BaZrO3/BaZr0.5Ti0.5O3 on BaZrO3(001) was studied in a dielectric-dependent hybrid with spin–orbit coupling (remark: this method failed a lab check: barrier for electrons), where its barrier height for electrons going from the first layer to the second layer equals -0.885 eV.
Within r2SCAN, Zr2Co3 (Fdd2, No. 43) is found to have a ⟨q_Bader⟩(Zr) of 1.42 e and a ⟨q_Bader⟩(Co) of -0.95 e.
Within r2SCAN, La2Ag2O2SeS (P4mm, No. 99) (remark: signs depend on the cell's orientation) is found to have a SHG coefficient d33 of -2.00 pm/V and a SHG coefficient d31 of 1.70 pm/V.
Within r²SCAN+rVV10, Rb3Y3TiS8 (R-3m, No. 166) is found to have a formation energy per atom of -2.02 eV/atom.
Ag3(AsO4)2 (P21/c, No. 14) was studied in HSE06, where its theoretical electronic band gap equals 1.79 eV.
NiFeSe4 (P2/m, No. 10) (double counting: fixed, bands: r2scan, kelvin: 600) was studied in r²SCAN+DMFT at 600 K with a fixed double counting, where its minimum of the magnetic-ion character at the VBM and at the CBM (DMFT, 0 if gapless or if the gap is set by a wide band) equals 0.00 %.
TiFe7 (Im-3m, No. 229) was studied in r2SCAN, where its d ln μ/d ln V of the magnetic moment μ equals 0.89 and its bulk modulus equals 156 GPa.
Hf3Zr3CoGa2 (P-62m, No. 189) was studied in r2SCAN, where its formation energy per atom equals -0.37 eV/atom.
Within r2SCAN, ScMgInGa (Pmmm, No. 47) is found to have an ε_1 at 633 nm of -4.9 and an ε″(633 nm) of 34.
Within HSE06, NaSmTe2 (R-3m, No. 166) is found to have an undoped conductivity σ along lattice vector a divided by scattering time τ at 900 K of 0.00032 ×10¹⁸ per Ω m s and an intrinsic c-axis conductivity per unit relaxation time (σ_c/τ) at T = 900 K of 0.00018 ×10¹⁸ per Ω m s.
Within r²SCAN+rVV10, cadmium phosphorus triselenide (R-3, No. 148) (300 K) is found to have a 100 × F_cubic/F_harmonic at classical thermal displacements of 17, a % of heat-carrying phonon scattering from 4ph processes of 14 and a coherences' conductivity κ_C as a percentage of total lattice thermal conductivity of 9.
Within r2SCAN, CuPtCr3Te4 (P3m1, No. 156) (remark: the magnetic order is undecided) is found to have a magnetization M of 0.43 Bohr magnetons per atom.